K6OTe2 in Fm-3m by SevenNet-l3i5 (machine-learned potential) → unit cell volume 1234 Å³, number of formula units Z 4
Ac4Mn in P-3m1, No. 164 by DFT (r2SCAN) → volume of the unit cell (5 atoms) 207.6 Å³